First-principles data

Crystal	Symmetry	Theory	Result
Ti2Ni3Cu3	Pmm2, no. 25	DFT (r2SCAN)	G 70 GPa; Young's modulus 187 GPa
LaNi4In	Cmmm, no. 65	DFT (r2SCAN)	G 53.5 GPa; Young's modulus 141 GPa; Poisson coefficient 0.32; crystal density 8.54 g/cc; inverse volume compressibility 128 GPa; Ranganathan–Ostoja-Starzewski anisotropy index 0.95
InAl3Sb4	P3m1, no. 156	r2SCAN+rVV10	G 29 GPa; Young's modulus 73 GPa
FeRuPtGa	F-43m	DFT (r2SCAN)	G 69.1 GPa; Young's modulus 188 GPa; Poisson coefficient 0.36; crystal density 12.7 g/cc; inverse volume compressibility 220 GPa; Ranganathan–Ostoja-Starzewski anisotropy index 3.1
Mn(N2H4)(SO4)	Pccn, no. 56	DFT (r2SCAN)	G 23.5 GPa; Young's modulus 58.5 GPa; Poisson coefficient 0.24; crystal density 2.67 g/cc; inverse volume compressibility 37.0 GPa; Ranganathan–Ostoja-Starzewski anisotropy index 0.31
SmPtGe	Pnma, no. 62	DFT (r2SCAN)	G 57 GPa; Young's modulus 148 GPa
anti-Ruddlesden-Popper Ca4Sb2O	I4/mmm	r2SCAN+rVV10	G 38.0 GPa; Young's modulus 92.7 GPa; Poisson coefficient 0.22; crystal density 3.95 g/cc; inverse volume compressibility 55.2 GPa; Ranganathan–Ostoja-Starzewski anisotropy index 0.14
Hf2MoPd	P4/mmm, no. 123	DFT (r2SCAN)	G 60.9 GPa; Young's modulus 163 GPa; Poisson coefficient 0.33; crystal density 12.9 g/cc; inverse volume compressibility 164 GPa; Ranganathan–Ostoja-Starzewski anisotropy index 0.11
LaScNi2P2	P-3m1	DFT (r2SCAN)	G 61.9 GPa; Young's modulus 160 GPa; Poisson coefficient 0.29; crystal density 6.01 g/cc; inverse volume compressibility 124 GPa; Ranganathan–Ostoja-Starzewski anisotropy index 0.43
MgGa2GeO6	P2_1/c, no. 14	DFT (r2SCAN)	G 75 GPa; Young's modulus 193 GPa
TiNb5Mn9Sn5	I-4, no. 82	DFT (r2SCAN)	G 47 GPa; Young's modulus 125 GPa
GdMgNi4	F-43m	DFT (r2SCAN)	G 61 GPa; Young's modulus 159 GPa
Pr2AuP3	Pnma	DFT (r2SCAN)	G 41.1 GPa; Young's modulus 105 GPa; Poisson coefficient 0.28; crystal density 7.05 g/cc; inverse volume compressibility 77.5 GPa; Ranganathan–Ostoja-Starzewski anisotropy index 0.39
In7GaO12	C2/c, no. 15	DFT (r2SCAN)	G 67.5 GPa; Young's modulus 179 GPa; Poisson coefficient 0.33; crystal density 6.98 g/cc; inverse volume compressibility 172 GPa; Ranganathan–Ostoja-Starzewski anisotropy index 0.00
Y3InP	Pnma	r2SCAN+rVV10	G 38.9 GPa; Young's modulus 97.1 GPa; Poisson coefficient 0.25; crystal density 5.10 g/cc; inverse volume compressibility 63.4 GPa; Ranganathan–Ostoja-Starzewski anisotropy index 0.61
HoRu2Si2	I4/mmm, no. 139	DFT (r2SCAN)	G 87 GPa; Young's modulus 222 GPa
C2H7O8P2Yb	P-1	r2SCAN+rVV10	G 19.9 GPa; Young's modulus 50.7 GPa; Poisson coefficient 0.27; crystal density 3.29 g/cc; inverse volume compressibility 29.0 GPa; Ranganathan–Ostoja-Starzewski anisotropy index 3.2
Nd3NbO7	Pnma	DFT (r2SCAN)	G 69.3 GPa; Young's modulus 176 GPa; Poisson coefficient 0.27; crystal density 6.62 g/cc; inverse volume compressibility 120 GPa; Ranganathan–Ostoja-Starzewski anisotropy index 0.49
EuOs2P2	I4/mmm, no. 139	DFT (r2SCAN)	G 60.0 GPa; Young's modulus 148 GPa; Poisson coefficient 0.24; crystal density 11.2 g/cc; inverse volume compressibility 65.3 GPa; Ranganathan–Ostoja-Starzewski anisotropy index 3.5
MoB2S4	R3m, no. 160	r2SCAN+rVV10	G 44 GPa; Young's modulus 106 GPa
Cu3Si (tricopper silicide)	Cmmm, no. 65	DFT (r2SCAN)	G 47.4 GPa; Young's modulus 129 GPa; Poisson coefficient 0.36; crystal density 7.77 g/cc; inverse volume compressibility 158 GPa; Ranganathan–Ostoja-Starzewski anisotropy index 4.2
U2O(PO4)2 (uranium(IV) oxide phosphate)	Cmce, no. 64	r2SCAN+U	G 36.5 GPa; Young's modulus 100 GPa; Poisson coefficient 0.37; crystal density 5.51 g/cc; inverse volume compressibility 131 GPa; Ranganathan–Ostoja-Starzewski anisotropy index 1.4
CoAuF6	P-1, no. 2	r2SCAN+U+rVV10	G 15.5 GPa; Young's modulus 40.3 GPa; Poisson coefficient 0.30; crystal density 5.89 g/cc; inverse volume compressibility 30.6 GPa; Ranganathan–Ostoja-Starzewski anisotropy index 8.1
Nb4O9(O2)	P1, no. 1	DFT (r2SCAN)	G 51 GPa; Young's modulus 125 GPa